formula & symmetry & system & method & result & observed \\
\hline
KNdSiS$_{4}$ & P2$_{1}$ & at 300 K & r2SCAN+rVV10 & lattice thermal conductivity 1.0 W/mK; phonon thermal conductivity of the isotopically pure crystal 1.0 W/mK; lattice thermal conductivity κ$_{L}$ for 100 nm grains 0.81 W/mK; lattice thermal diffusivity 0.69 mm²/s; C$_{V}$ 1.47 MJ/(m³ K); specific-heat-weighted anharmonic phonon linewidth in percent of frequency 2.9 & - \\
α-arsenic(III) selenide & - & at 300 K & r2SCAN+rVV10 & κ$_{L}$,a 1.8 W/mK; b-axis lattice thermal conductivity 0.69 W/mK; c-axis lattice thermal conductivity 3.2 W/mK & As2Se3 (amorphous): thermal conductivity = 0.205 W/(m K); As2Se3 (phase not stated): thermal conductivity = 1.4 W/(m K) (298 K) \\
AgPdInO$_{4}$ & Imma & at 600 K & r²SCAN & κ$_{L}$,a 2.8 W/mK; b-axis lattice thermal conductivity 2.0 W/mK; c-axis lattice thermal conductivity 1.5 W/mK & - \\
Bi$_{3}$FeO$_{7}$ & P2$_{1}$ & at 300 K & r2SCAN+U & lattice thermal conductivity 1.9 W/mK; phonon thermal conductivity of the isotopically pure crystal 1.9 W/mK; lattice thermal conductivity κ$_{L}$ for 100 nm grains 1.4 W/mK; lattice thermal diffusivity 0.76 mm²/s; C$_{V}$ 2.47 MJ/(m³ K); specific-heat-weighted anharmonic phonon linewidth in percent of frequency 3.5 & - \\
Tb$_{3}$CuSnS$_{7}$ & P6$_{3}$ & at 600 K & r²SCAN & lattice thermal conductivity 0.65 W/mK; phonon thermal conductivity of the isotopically pure crystal 0.66 W/mK; lattice thermal conductivity κ$_{L}$ for 100 nm grains 0.58 W/mK; lattice thermal diffusivity 0.35 mm²/s; C$_{V}$ 1.89 MJ/(m³ K); specific-heat-weighted anharmonic phonon linewidth in percent of frequency 5.9 & - \\
Y$_{3}$CuSnS$_{7}$ & P6$_{3}$ & at 600 K & r²SCAN & lattice thermal conductivity 0.73 W/mK; phonon thermal conductivity of the isotopically pure crystal 0.73 W/mK; lattice thermal conductivity κ$_{L}$ for 100 nm grains 0.66 W/mK; lattice thermal diffusivity 0.39 mm²/s; C$_{V}$ 1.89 MJ/(m³ K); specific-heat-weighted anharmonic phonon linewidth in percent of frequency 5.2 & - \\
La$_{2}$OSe$_{2}$ & P2$_{1}$/c & at 600 K & r²SCAN & lattice thermal conductivity 1.3 W/mK; phonon thermal conductivity of the isotopically pure crystal 1.3 W/mK; lattice thermal conductivity κ$_{L}$ for 100 nm grains 1.1 W/mK; lattice thermal diffusivity 0.78 mm²/s; C$_{V}$ 1.64 MJ/(m³ K); specific-heat-weighted anharmonic phonon linewidth in percent of frequency 4.7 & - \\
NiTi$_{3}$V$_{2}$(PO$_{4}$)$_{6}$ & R3 & at 300 K & r2SCAN+U & κ$_{L}$,a 4.1 W/mK; b-axis lattice thermal conductivity 4.1 W/mK; c-axis lattice thermal conductivity 3.9 W/mK & - \\
SrAl$_{2}$S$_{4}$ (strontium thioaluminate) & Cccm & at 300 K & r²SCAN & κ$_{L}$,a 8.2 W/mK; b-axis lattice thermal conductivity 2.4 W/mK; c-axis lattice thermal conductivity 2.3 W/mK & - \\
La$_{2}$O(CN$_{2}$)$_{2}$ & C2/c & at 600 K & r²SCAN & lattice thermal conductivity 1.9 W/mK; phonon thermal conductivity of the isotopically pure crystal 1.9 W/mK; lattice thermal conductivity κ$_{L}$ for 100 nm grains 1.6 W/mK; lattice thermal diffusivity 0.74 mm²/s; C$_{V}$ 2.54 MJ/(m³ K); specific-heat-weighted anharmonic phonon linewidth in percent of frequency 6.3 & - \\
GaAlCr$_{2}$O$_{6}$ & R3 & at 300 K & r2SCAN+U & κ$_{L}$,a 18 W/mK; b-axis lattice thermal conductivity 18 W/mK; c-axis lattice thermal conductivity 20 W/mK & - \\
CaAg$_{2}$V$_{4}$O$_{12}$ & P4/nbm & at 600 K & r²SCAN & lattice thermal conductivity 1.2 W/mK; phonon thermal conductivity of the isotopically pure crystal 1.2 W/mK; lattice thermal conductivity κ$_{L}$ for 100 nm grains 1.1 W/mK; lattice thermal diffusivity 0.43 mm²/s; C$_{V}$ 2.70 MJ/(m³ K); specific-heat-weighted anharmonic phonon linewidth in percent of frequency 7.5 & - \\